Computed values

## In4CoPd in P4/mmm, No. 123
HSE12s results
volume of the unit cell (6 atoms): 123.0 Å³